CO3Sn (space group R-3c) | r²SCAN | unit cell volume (hexagonal axes, 30 atoms): 423.9 Å³
S3Se7SnW4 (space group P3m1) | vdW-DF3-opt2 | unit cell volume: 308.6 Å³ | number of atoms in the cell: 15 | volume per atom: 20.57 Å³
SnAl2O4 (space group Cmcm) | PBEsol | unit cell volume: 293.9 Å³ | number of atoms in the cell: 28
NiO (space group R-3m) | PBEsol | unit cell volume (hexagonal axes, 6 atoms): 52.44 Å³
HfNbNi2 (space group R3m) | r²SCAN | unit cell volume (hexagonal axes): 877.8 Å³ | number of atoms in the cell: 60
GePbZr4 (space group Imma) | HSE06 | unit cell volume (Z = 4): 523.2 Å³
AsIrSe (space group P2_13) | vdW-DF2 | unit cell volume (Z = 4): 241.7 Å³ | volume per atom: 20.14 Å³
Ga2S5SrZn (space group Pca2_1) | r²SCAN | unit cell volume (Z = 8): 1651 Å³
AsInMn (space group P4/nmm) | r²SCAN | unit cell volume (Z = 2): 143.4 Å³
AlB4HN4O6Si2 (space group P-1) | r²SCAN | unit cell volume: 363.2 Å³ | number of atoms in the cell: 36
TaV2Ge2 (space group P4/mbm) | PBEsol | unit cell volume (10 atoms): 145.4 Å³ | volume per atom: 14.54 Å³
MnO (space group R-3m) | rigid-ion Morse (force field) (remark: doubtful) | unit cell volume (hexagonal axes): 65.65 Å³ | number of formula units Z: 3
CuSn5O6 (space group P4mm) | PBE+D3(BJ) | unit cell volume: 200.8 Å³ | number of atoms in the cell: 12
O8PaTh3 (space group Cmmm) | r2SCANh | unit cell volume (24 atoms): 345.8 Å³
BaRuAs (space group P4/nmm) | r2SCAN+D3(BJ) | unit cell volume: 170.2 Å³ | number of formula units Z: 2
Li2PdPt (space group P-6m2) | r²SCAN | unit cell volume (Z = 1): 54.56 Å³ | volume per atom: 13.64 Å³